Simulation summary

Within r2SCAN+rVV10 and r2SCAN, BiSe2 (C2/m) is found to have an average longitudinal optical (LO) phonon energy of 17 meV. Within r2SCAN+rVV10 and r2SCAN, LaYIn2Se4 (P2/m) is found to have an average longitudinal optical (LO) phonon energy of 18 meV.